Within PBEsol, SrLi2SiTe4 (P-42_1m) is found to have a cell volume of 495.3 Å³, a number of atoms in the cell of 16 and a volume per atom of 30.95 Å³.

Within r2SCAN, the hafnium thallium nitride Hf2TlN (P6_3/mmc) is found to have a cell volume (8 atoms) of 135.7 Å³.

Within r2SCAN, Pd8Ag2CAs (P4/mmm) is found to have a cell volume of 182.3 Å³, a number of atoms in the cell of 12 and a volume per atom of 15.19 Å³.

Within r2SCAN, Cd4GeTeS5 (Cc) is found to have a cell volume of 1130 Å³, a number of atoms in the cell of 44 and a volume per atom of 25.69 Å³.

Within MACE-MPA-0 (machine-learned potential), the bismuth gallium oxide BiGaO3 (R3c) is found to have a cell volume (hexagonal axes) of 379.2 Å³ and a number of formula units Z of 6.

Within MACE-MPA-0 (machine-learned potential), GeSiO4 (Cmmm) is found to have a cell volume of 106.4 Å³, a number of formula units Z of 2 and a volume per atom of 8.871 Å³.

the lithium cerium copper phosphide LiCeCu2P2 (P-3m1) was studied in r2SCAN, where its cell volume (6 atoms) equals 93.72 Å³.

Hf2CN (C2/m) was studied in PET-OMAD-S (machine-learned potential), where its cell volume (16 atoms) equals 189.0 Å³ and its volume per atom equals 11.81 Å³.